Computed values

## CoTiP (0 1 0) [Pnma, #62], 3.5 Å thick layer
GGA-PBEsol results
surface formation energy: 2.78 J m⁻²

## Bi$_{2}$Ga$_{3}$InNa$_{4}$Sb$_{14}$ (1 0 0) [Pm, #6]
r²SCAN+rVV10 results
remark: may be polar
surface formation energy: 0.55 J m⁻²

## TeSe (1 0 0) [P1, #1]
r²SCAN+rVV10 results
surface formation energy: 0.25 J m⁻²

## MgBaO$_{2}$ (1 0 0) [P4/nmm, #129], 7.8 Å thick layer
rigid-ion Morse (force field) results
surface formation energy: 1.06 J m⁻²